Computed values

compound & symmetry & system & functional & remark & result \\
\hline
Al$_{5}$Ga$_{3}$As$_{8}$ & No. 8 & neutral point defect $\mathrm{V_{As}}$ (site 6 of 6), 32-atom cell & DFT (LDA) & doubtful: the moment doesn't fit the electron count, so bands are partly filled on this k-mesh & calculated widest DOS gap near the Fermi level E$_{F}$ 0.384 eV; calculated HOMO-LUMO gap 0.000 eV \\
Ag$_{3}$Cs$_{3}$As$_{2}$ & No. 166 & - & DFT-PBEsol & - & E$_{form}$ -0.34 eV per atom \\
karrooite (magnesium dititanate) & - & temperature: 300, mass of: Mg, mass: 55.9 & Boltzmann equation in r²SCAN, with Mg's mass set to 55.9 & - & relative coherence contribution to the lattice thermal conductivity at 300 K (BTE, r2SCAN, one element's mass changed) 7.66 %; 4-phonon to total scattering rate ratio τ$_{4ph}$⁻¹/τ$_{tot}$⁻¹ for heat-carrying modes with one element's mass rescaled (phonon BTE, r2SCAN, 300 K) 7.0 %; phonon mean free path at 50% cumulative lattice thermal conductivity at 300 K (BTE, r2SCAN, one element's mass changed) 54.4 nm; κ$_{L}$ along a at 300 K (BTE, r2SCAN, one element's mass modified) 9.66 W m⁻¹ K⁻¹; κ$_{L}$ along b at 300 K (r2SCAN, phonon BTE, modified mass for one element) 8.37 W m⁻¹ K⁻¹; κ$_{ph}$ ∥ c (300 K, phonon BTE, DFT-r2SCAN, modified mass for one element) 8.72 W m⁻¹ K⁻¹ \\
C$_{16}$H$_{4}$AgCl$_{4}$N$_{8}$ & No. 88 & - & r²SCAN+rVV10 & - & abs. cross section per particle volume (small sphere in water, 400–700 nm) 13 μm²/μm³; abs. cross section per particle volume (small sphere in water, 700–1350 nm) 6.4 μm²/μm³ \\
NASICON-type silver titanium phosphate & - & - & DFT-r2SCAN & - & high-frequency dielectric constant ε$_{∞}$ 3.81; ε$_{0}$ − ε$_{∞}$ 11.7; real part of the refractive index 1.95; birefringence 0.073; reflectance in the transparent region below the gap 0.104; electronic contribution to the polarizability 26.8 Å³ per formula unit \\
LiLuF4 & I41/a & - & r²SCAN shifted to the HSE06 gap & - & E$_{onset}$ (direct absorption, α = 1/μm) 10.30 eV; calculated E$_{onset}$ − E$_{g}$ 0.23 eV; E$_{onset}$ (direct absorption, α = 10/μm) 11.04 eV; α$_{direct}$ at λ = 589 nm 0.00 per μm; maximum theoretical PV efficiency for a 0.5-micrometer-thick absorber (direct absorption only) 0.0 % \\
Sr5V3O12F & P63/m & Gd on Sr's site, site 6h at 0.01 0.25 0.25 & r²SCAN with HSE06 band edges & further charges may be stable & spectral width of the emission at T = 300 K (h⁺ capture, initial q = 0) 0.53 eV \\
CaPb(BO3)2 & R-3 & - & DFT-HSE06 & - & calculated smallest direct gap 4.18 eV; calculated band-gap energy (incl. SOC) 3.65 eV \\
LaBaSb & No. 139 & - & r²SCAN+rVV10 & - & saturation magnetisation μ_0M_s 0.079 T; degree of spin polarisation at the Fermi energy 38 % \\
potassium hexaiodoplatinate(IV) & No. 128 & - & r²SCAN shifted to the HSE06 gap+SOC & - & refractive index at 589 nm (E ⊥ c) 3.58; n (E ∥ c, λ = 589 nm) 2.99 \\
SnAuLa$_{3}$S$_{7}$ & No. 173 & - & DFT-r2SCAN & - & maximum longitudinal piezoelectric stress coefficient 0.97 C/m²; highest longitudinal piezoelectric charge constant d 22.7 pC/N; largest shear piezoelectric modulus d 26.0 pC/N; absolute value of the hydrostatic piezoelectric charge coefficient 3.0 pC/N; longitudinal piezoelectric g constant maximised over direction 117 mV m/N; highest electromechanical coupling constant K² (thickness mode) 6.4 % \\
CoIrMo$_{4}$Si$_{2}$ & No. 115 & - & PET-OMat-S (machine-learned potential) & - & E$_{form}$ -0.07 eV per atom \\